DFT results

| formula | symmetry | method | permittivity at 633 nm (ε1) | permittivity at 633 nm (ε2) |
|---|---|---|---|---|
| La3Ni2Sn4 | C2/m, #12 | r2SCAN | 4.3 | 14 |
| CaNi5P3 | Cmcm, #63 | r2SCAN | -0.88 | 17 |
| La2GaSb4 | P-4m2, #115 | r²SCAN+rVV10 | 10 | 14 |
| Sr2Pd3SnGe4 | P-4m2, #115 | r2SCAN | -5.7 | 16 |